Calculated properties

1. HfSnS3 (space group Pnma): derived from AMSET without the carriers' screening of phonons (r2SCAN's bands fitted to HSE06's, with spin-orbit coupling), and from the phonons' Boltzmann equation (r2SCAN+rVV10) peak figure of merit with holes at 900 K for the lattice scaled from 300 K 0.42